Calculated properties

Calculations on ZnCdMg2Se4 in I-42m with r²SCAN+rVV10 yield a magnetic moment of 0.00 μB/formula unit.
With r2SCAN meta-GGA, we obtain for Np2CrLi3Se6 in C2/m a magnetic moment of 11.00 μB/formula unit.